Computed values

Ti3Ge in Pmmn was studied in r2SCAN, where its mean interband ε″ (800–2500 nm) equals 40.

Within r2SCAN, TiRu₅Ga₄ in P4/mmm is found to have a mean interband ε″ (800–2500 nm) of 17.